DFT results

Ta5B3C2 (space group Cmcm, #63) by a learned potential, harmonic, at constant volume, on a structure that the potential relaxed and DFT didn't → MLIP harmonic CV(298 K) 184 J/(mol K)
Si2OS3 (space group C2, #5) by a learned potential, harmonic, at constant volume, without any electrons' part, on a structure that the potential relaxed and DFT didn't → MLIP harmonic CV(298 K) 112.2 J/(mol K)
Ge3SiTe5 (space group P-3) by PET-MAD, harmonic, at constant volume, on a structure that the potential relaxed and DFT didn't → MLIP harmonic CV(298 K) 215.1 J/(mol K)
MnAu6Zn (space group C2/m) by PET-OMat, harmonic, at constant volume, on a structure that the potential relaxed and DFT didn't → MLIP harmonic CV(298 K) 196.0 J/(mol K)
AuIrO4 (space group R-3m, #166) by PET-MAD, harmonic, at constant volume, on a structure that the potential relaxed and DFT didn't → MLIP harmonic CV(298 K) 113.4 J/(mol K)
AuTaO4 (space group P21/c) by PET-MAD, harmonic, at constant volume, on a structure that the potential relaxed and DFT didn't → MLIP harmonic CV(298 K) 114.6 J/(mol K)
CuNOF4 (space group P-1, #2) by a learned potential, harmonic, at constant volume, on a structure that the potential relaxed and DFT didn't → MLIP harmonic CV(298 K) 138.6 J/(mol K)
Ti3SiO (space group Cmcm, #63), element: Si by a learned potential, harmonic, at constant volume, without any electrons' part, on a structure that the potential relaxed and DFT didn't → MLIP harmonic CV(298 K) 102.5 J/(mol K)